Calculated properties

Y3Rh2IrSn3 (space group P-62m) / DFT (r2SCAN) / resistivity times mean free path along worst axis 19.6 ×10⁻¹⁶ Ω m²